DFT results

CdSnF6 (cadmium tin fluoride) (#148) (at a temperature of 300 K) was studied in r2SCAN meta-GGA, where its lattice thermal conductivity within one 100 nm grain (a) equals 1.8 W/(m K), its lattice thermal conductivity within one 100 nm grain (b) equals 1.8 W/(m K) and its lattice thermal conductivity within one 100 nm grain (c) equals 2.4 W/(m K).

CuMnIn4Se8 (copper manganese indium selenide) (#160) was studied in HSE06 hybrid DFT, where its theoretical gap of one spin equals 0.93 eV.

Within r2SCAN meta-GGA, BaMgAsF (P4/nmm) is found to have a highest polar longitudinal frequency of 331 cm-1.

Within HSE06 hybrid DFT, Mg5In2Sn4 (P2/m) is found to have a theoretical band gap of 0.00 eV.

Within r2SCAN meta-GGA, LiIrTeO6 (P-31c) is found to have an electrons per atom (filled shells, Ir 5d) of 6.3, a band centre from the Fermi level (filled shells, Ir 5d) of -4.43 eV, an electrons per atom (filled shells, Te 5s) of 0.8, a band centre from the Fermi level (filled shells, Te 5s) of -10.35 eV, an electrons per atom (filled shells, Te 5p) of 1.3 and a band centre from the Fermi level (filled shells, Te 5p) of -6.64 eV.

Within rVV10, ordered HfS0.5Se1.5 (#42) is found to have a volume of 20.7 Å³/atom.

The (11-20) surface plane of scandium carbodiimide (Sc2(CN2)3) (#167) (CN4-terminated, with 2 C beneath, from the bulk band edges) was studied in r2SCAN meta-GGA, where its surface ionization energy equals 7.24 eV.

CaHgAsCl (#166) was studied in DFT-LDA, where its lowest optical phonon at the zone centre (negative if imaginary) equals 35.39 cm⁻¹.

Sc4RhZnGa2 intermetallic (#166) was studied in r2SCAN meta-GGA, where its field gradient Vzz (Ga) equals 0.62 ×10²¹ V/m², its field gradient's asymmetry (Ga) equals 0.00, its quadrupole coupling size (Ga) equals 2.58 MHz and its highest NQR line (Ga) equals 1.29 MHz.

Ti2WC2 (titanium tungsten carbide) (#127) was studied in DFT (PBEsol) (remark: without LO-TO splitting), where its highest zone-center phonon equals 638 cm-1.

Within r2SCAN meta-GGA, the (10-11) surface of Zr5NiGe3 (P63/mcm) (no spin) (remark: perhaps lowered by a distortion) is found to have a surface energy of 1.72 J/m2.

Within r2SCAN meta-GGA, Dy3Tl5 intermetallic (#63) is found to have a bulk modulus of 62 GPa.

Within r2SCAN meta-GGA, L10 VRh is found to have a mean interband ε2 from 800 to 2500 nm of 21.

Sr4Ir intermetallic (#141) was studied in r2SCAN meta-GGA, where its electrons outside the atoms per formula unit equals 0.02.

Mg4NiCu2 intermetallic (#166) was studied in r2SCAN meta-GGA, where its unscreened plasma energy of free electrons equals 5.69 eV, its least unscreened plasma energy over polarisations equals 4.99 eV, its lowest plasmon equals 11.99 eV, its plasmonic quality −ε1/ε2 at 633 nm equals 0.71, its sunlight absorbed by an opaque piece equals 29 % and its daylight through a 10 nm film equals 25 %.

A germanium atom occupying a silicon lattice site (site 2 of 2) in barium disilicide (BaSi2) (#12) (site fraction 1/16) was studied in HSE06 hybrid DFT (remark: doubtful: the average over energy may be far from the value at the Fermi level itself, and can even change the other way), where its density of states within about 0.4 eV of the Fermi level equals 0.302 states/eV per atom.

Within r2SCAN+rVV10, La2Pd2Bi intermetallic (#127) is found to have a reflectance (450 nm) of 47 %, a reflectance (550 nm) of 45 %, a reflectance (633 nm) of 49 % and a reflectance (650 nm) of 49 %.

K3La3USe8 (potassium lanthanum uranium selenide) (#166) was studied in r2SCAN+rVV10, where its mean Bader charge (K) equals 0.81 e, its mean Bader charge (La) equals 1.86 e, its mean Bader charge (U) equals 2.00 e and its mean Bader charge (Se) equals -1.25 e.

Ba2BiNbO6 (barium bismuth niobium oxide) (#12) was studied in r2SCAN+rVV10, where its magnetic moment equals 0.00 μB/atom.

FePt4Au intermetallic (#123) was studied in r2SCAN meta-GGA, where its resistivity times mean free path along worst axis equals 19.3 ×10⁻¹⁶ Ω m² and its spin polarisation of current equals 12 %.

Within r2SCAN + spin-orbit coupling, LiCaCrF6 (lithium calcium chromium fluoride) (#149) is found to have a magnetic anisotropy constant of 0.021 MJ/m³, a magnetic anisotropy energy of 0.014 meV per magnetic atom and a spin magnetisation of 0.32 T.

GaAl2Sb3 (gallium aluminum antimonide) (#9) was studied in r2SCAN+rVV10 and r2SCAN (remark: signs depend on the cell's orientation), where its piezoelectric strain coefficient (d31) equals 0.9 pC/N, its piezoelectric strain coefficient (d32) equals 0.9 pC/N, its piezoelectric strain coefficient (d33) equals -1.7 pC/N and its piezoelectric strain coefficient (d35) equals -0.1 pC/N.

Within HSE06 hybrid DFT, diffusion of interstitial nickel in wurtzite zinc oxide (#186) (q = +2, unpaired electrons: 2) is found to have a migration barrier (within the (0 0 1) plane) of 1.19 eV.

Within r2SCAN+rVV10, LiAuBr4 (lithium gold bromide) (#14) is found to have an electron mass (at 8° from c) of 0.63 m_e, an electron mass (at 8° from the normal to the bc plane) of 0.75 m_e and an electron mass (along b) of 3.4 m_e.